First-principles data

1. germanium-arsenic-antimony-tellurium glass (46 at.% Ge, 5 at.% As, 19 at.% Sb and 30 at.% Te): r2SCAN+rVV10 (remark: a learned potential made the glass; its conductivities tend to be high) κ_min (Cahill-Pohl, 300 K) 0.35 W/(m K), κ_min (Cahill-Pohl, high-T limit) 0.36 W/(m K), longitudinal acoustic velocity 2.85 km s⁻¹, transverse acoustic velocity 1.61 km s⁻¹
2. Si27.7Al14.3O20.3N37.7 glass: r2SCAN+rVV10 (remark: a learned potential made the glass) κ_min (Cahill-Pohl, 300 K) 1.5 W/(m K), κ_min (Cahill-Pohl, high-T limit) 2.2 W/(m K), longitudinal acoustic velocity 9.04 km s⁻¹, transverse acoustic velocity 5.18 km s⁻¹
3. amorphous Hf68Zr17Al10Si5 oxide: r2SCAN+rVV10 (remark: a learned potential made the glass) κ_min (Cahill-Pohl, 300 K) 0.98 W/(m K), κ_min (Cahill-Pohl, high-T limit) 1.1 W/(m K), longitudinal acoustic velocity 5.05 km s⁻¹, transverse acoustic velocity 2.65 km s⁻¹
4. amorphous Si81H19 at 2.291 g/cm³: r2SCAN+rVV10 (remark: a learned potential made the glass) κ_min (Cahill-Pohl, 300 K) 1.1 W/(m K), κ_min (Cahill-Pohl, high-T limit) 1.3 W/(m K), longitudinal acoustic velocity 7.40 km s⁻¹, transverse acoustic velocity 4.13 km s⁻¹